First-principles data

* cerium americium oxide (Ce3Am2O10) [C2/m]: r²SCAN mean Bader basin volume (Ce) 14.9 Å³, mean Bader basin volume (Am) 15.1 Å³, mean Bader basin volume (O) 12.4 Å³
* V2CoPt [P4/mmm]: r²SCAN absorption of a small sphere in water (400 to 700 nm) 8.9 μm²/μm³, absorption of a small sphere in water (700 to 1350 nm) 3.1 μm²/μm³